DFT results

compound, space group, system, method, remark, result
InHg2CuS4, #82, -, DFT-r2SCAN, -, mean atomic volume 23.4 Å³/atom
Pt3Ca4, #166, -, DFT-r2SCAN, -, optical absorption per unit volume of a small spherical particle in water between 400 and 700 nm 21 μm²/μm³; optical absorption per unit volume of a small spherical particle in water between 700 and 1350 nm 7.1 μm²/μm³
Fe3N2, #57, -, DFT-r2SCAN, -, enthalpy of formation 0.03 eV per atom
ScAgZn2, F-43m, -, SG4, -, mean density of states in a window of roughly ±0.4 eV centred on EF 0.420 states/eV per atom
fergusonite yttrium orthoniobate, #15, "biaxial ε∥ = -0.75%, (010) plane", DFT-HSE06, -, largest Nb–ligand distance in the first coordination shell 1.910 Å; ε⊥ (normal to the (010) plane) 0.545 %
Ga2ZnLu9, #65, -, optPBE-vdW, doubtful: it includes the strain energy of another functional's geometry, enthalpy of formation -0.22 eV per atom
Ba2CuAsBi, Cmc21, -, DFT-r2SCAN, -, density 6.200 g/cm³; average nearest-neighbor distance 2.816 Å; length of lattice vector a 4.233 Å; lattice constant b 18.73 Å; lattice constant c 8.406 Å; average Cu-site bond length (2 nearest neighbors) 2.385 Å
Ba8Rh2O, C2/m, -, r²SCAN+rVV10, -, elastic shear modulus 5.6 GPa; modulus of elasticity 14.9 GPa; Poisson's ratio (μ) 0.33; density 4.60 g/cm³; inverse volume compressibility 14.5 GPa; universal elastic anisotropy (AU) 4.3
dinickel trisulfide, #167, -, DFT-r2SCAN, -, "ε″ (interband, 3 eV) 11; ε″ (interband, 5 eV) 3.0"
AgAuSc2O4, R-3m, (10-14) surface, r²SCAN+rVV10, -, surface energy per unit area 1.01 J/m2
MnMgAs2O7, #14, -, r²SCAN+U shifted to the HSE06 gap, -, direct absorption onset at α = 1 μm⁻¹ 4.74 eV; calculated onset energy in excess of the band gap Eg 1.10 eV; direct absorption onset at α = 10 μm⁻¹ 5.98 eV; absorption coefficient at 589 nm from direct transitions 0.00 per μm; ideal PCE at 0.5 μm absorber thickness (direct transitions only) 0.0 %
ordered In0.125Ga0.875N, #8, "vacancy on the Ga sublattice, 2a (0.09, 0, 0.67)", r²SCAN with HSE06 band edges, further charges may be stable, zero-phonon line for hole capture in charge state 0 1.55 eV; relaxation energy for hole capture in charge state 0 0.65 eV; mean phonon energy ħω for hole capture at q = 0 65 meV; lower-bound estimate of the Huang–Rhys parameter S for hole trapping in charge state 0 10.1; classical hole capture barrier from the configuration coordinate diagram (initial charge 0) 0.31 eV; emission maximum assuming radiative hole capture by a center of charge 0 0.89 eV
Ti8Ni2AgPd, I4/mmm, -, EAM (force field), -, transverse elastic wave velocity in the polycrystal 2.387 km s⁻¹; Debye temperature from elastic constants 314.7 K
wurtzite-stannite copper cadmium germanium sulfide, #31, -, DFT-r2SCAN, -, average QTAIM atomic volume of Cu 14.0 Å^3; average QTAIM atomic volume of Cd 19.4 Å^3; average QTAIM atomic volume of Ge 13.3 Å^3; average QTAIM atomic volume of S 24.4 Å^3
Pt3Cs2Se4, #69, p-type conduction, r²SCAN+SOC, -, maximum PF/τ at room temperature 3.8 ×10¹⁰ W/(m K² s); maximum PF/τ at 600 K 9.5 ×10¹⁰ W/(m K² s); maximum PF/τ at 900 K 12 ×10¹⁰ W/(m K² s)
RuYNaH6, #216, Y interstitial, r²SCAN with HSE06 band edges, further charges may be stable, unpaired electron number in the q = +3 state 0.00; unpaired electron number in the q = +2 state 1; unpaired electron number in the q = +1 state 2
La4NiMn3O12, P-1, transition: Curie, "r²SCAN+U linear response, Monte Carlo", -, linear-response Curie temperature TC 388 K
AuBa2O2F, #166, constrained to the Ba2AgO2F lattice, DD-r²SCANH, -, calculated min. direct gap 4.818 eV
RhZn2In, I-4m2, -, DFT-r2SCAN, "metallic, and in good metals electrons carry most of the heat", electronic thermal conductivity from the Wiedemann–Franz law at room temperature 29 W/mK; bulk/shear modulus ratio 2.56; P-wave velocity VP 4.65 km s⁻¹; shear-wave speed cs 2.36 km s⁻¹; mean sound velocity vm 2.64 km s⁻¹; T_Debye 317 K; minimum phonon thermal conductivity 0.84 W/mK
NbVO4, C2221, -, r²SCAN+U, elastically unstable, stiffness matrix element C44 31.3 GPa; stiffness matrix element C55 29.9 GPa; stiffness matrix element C66 -8.6 GPa
a-YAlTaBaOx (Y:Al:Ta:Ba = 30:26:26:18), -, -, DFT-r2SCAN, a learned potential made the glass, static dielectric constant ε0 14.8
LaPd6In6, Immm, -, DFT-r2SCAN, -, indium 5s occupation number per atom 1.1; normalized first moment of the occupied In 5s projected density of states about EF -5.67 eV; indium 5p occupation number per atom 1.9; normalized first moment of the occupied In 5p projected density of states about EF -3.25 eV
Cu2ZnSn0.875Ge0.125S4, #31, random mixed crystal, DFT-HSE06, -, calculated bandgap energy 1.28 eV
InAsS4, #82, -, r²SCAN+rVV10, -, r.m.s. amplitude of thermal vibration of In along the c-axis at T = 298 K 0.130 Å; rms vibrational amplitude of indium in a direction perpendicular to c at 298 K 0.119 Å; r.m.s. amplitude of thermal vibration of As along the c-axis at T = 298 K 0.109 Å; rms vibrational amplitude of arsenic in a direction perpendicular to c at 298 K 0.112 Å; r.m.s. amplitude of thermal vibration of S along the c-axis at T = 298 K 0.146 Å; rms vibrational amplitude of sulfur in a direction perpendicular to c at 298 K 0.129 Å